Calculated properties

formula, symmetry, method, remark, result
MgTa2O6, C2/m, PBEsol+U, "doubtful: the cells may differ in a second way, such as a distortion that only some of them made, so their differences needn't come from the stated change", conventional cell volume (18 atoms) 222.1 Å³
AsTe3, P4/mmm, PET-MAD-S 1.6 (machine-learned potential), -, conventional cell volume 116.9 Å³; number of formula units Z 1; volume per atom 29.23 Å³
Ti-Pd-Au compound TiPd5Au4, Cmmm, r2SCAN meta-GGA, -, conventional cell volume 318.4 Å³; number of formula units Z 2
scandium gallium aluminum arsenide (ScGaAl3As5), Imm2, r²SCAN+rVV10, -, conventional cell volume (Z = 2) 474.3 Å³; volume per atom 23.72 Å³
calcium copper germanide (CaCuGe), P-6m2, r2SCAN meta-GGA, -, conventional cell volume 59.70 Å³; number of atoms in the cell 3
Cs3Pa4O12, Im-3m, r2SCAN meta-GGA, -, conventional cell volume 675.6 Å³; number of atoms in the cell 38
CsRbTl2Bi4O8, C2, DFT (PBE), -, conventional cell volume 790.9 Å³; number of formula units Z 2
LaBiO2Te, C2/m, r²SCAN+rVV10, -, conventional cell volume (20 atoms) 419.4 Å³
calcium tin oxide (Ca3Sn2O7), Pnma, r2SCAN meta-GGA, -, conventional cell volume 629.3 Å³; number of formula units Z 4
orthorhombic NiGe, -, PET-OMAD-S (machine-learned potential), -, conventional cell volume (Z = 4) 104.8 Å³
vanadium lead oxide (VPbO2), R-3m, DFT (PBEsol), -, "conventional cell volume (hexagonal axes, 12 atoms) 170.6 Å³"
epsilon-Ti2N, P42/mnm, r2SCAN meta-GGA, -, conventional cell volume 73.62 Å³; number of atoms in the cell 6
cesium silver hafnium telluride (CsAgHfTe3), P21/m, r²SCAN+rVV10, -, conventional cell volume (Z = 2) 404.3 Å³; volume per atom 33.69 Å³
La-Pd-Al compound La6Pd16Al7, Fm-3m, r2SCAN meta-GGA, -, conventional cell volume (Z = 4) 2152 Å³
magnesium iron oxide (MgFe2O4), Cmcm, SevenNet-l3i5 (machine-learned potential), -, conventional cell volume (Z = 4) 283.5 Å³
molybdenum cobalt sulfide (Mo2CoS4), C2/m, MACE-MPA-0 (machine-learned potential), -, conventional cell volume 214.2 Å³; number of atoms in the cell 14